{"formula": "TiCu2Al", "sg": "Fm-3m", "xc": "optB88-vdW", "volume of the conventional unit cell [Å³]": 220.6, "number of atoms in the cell": 16}
{"formula": "wurtzite SiGe", "sg": "P63mc, no. 186", "xc": "LDA", "volume of the conventional unit cell [Å³]": 82.28, "number of atoms in the cell": 4}
{"formula": "monoclinic CdIn2SnAs3P", "sg": "Cc, no. 9", "xc": "PET-OMAD-S (machine-learned potential)", "volume of the conventional unit cell [Å³]": 876.5, "number of formula units Z": 4, "volume per atom [Å³]": 27.39}
{"formula": "LaAgGa2Al", "sg": "I-4m2", "xc": "BEEF-vdW", "volume of the conventional unit cell (Z = 2) [Å³]": 211.3, "volume per atom [Å³]": 21.13}
{"formula": "Ag4Au5Zn", "sg": "P2/m", "xc": "r2SCAN+rVV10", "volume of the conventional unit cell (10 atoms) [Å³]": 167.5}
{"formula": "orthorhombic Y2ScRuC4", "sg": "Immm, no. 71", "xc": "r2SCAN", "volume of the conventional unit cell [Å³]": 210.6, "number of atoms in the cell": 16, "volume per atom [Å³]": 13.16}
{"formula": "orthorhombic NbMoSn2", "sg": "Pmm2, no. 25", "xc": "r2SCAN", "volume of the conventional unit cell [Å³]": 1505, "number of formula units Z": 18}
{"formula": "orthorhombic ZnSiP2", "sg": "Pmn21, no. 31", "xc": "revPBE", "volume of the conventional unit cell [Å³]": 161.4, "number of atoms in the cell": 8, "volume per atom [Å³]": 20.17}
{"formula": "rhombohedral CdRhF6", "sg": "R-3, no. 148", "xc": "r2SCAN", "volume of the conventional unit cell (hexagonal axes, Z = 3) [Å³]": 328.6}
{"formula": "Sr2Ca2SnPb3Te8", "sg": "C2/m", "xc": "r2SCAN", "volume of the conventional unit cell (Z = 2) [Å³]": 1121}
{"formula": "monoclinic Y5O7", "sg": "C2/m, no. 12", "xc": "MACE-MPA-0 (machine-learned potential)", "volume of the conventional unit cell [Å³]": 340.4, "number of formula units Z": 2}
{"formula": "orthorhombic NaCuTiS3", "sg": "Pnma, no. 62", "xc": "r2SCAN", "volume of the conventional unit cell (24 atoms) [Å³]": 441.1}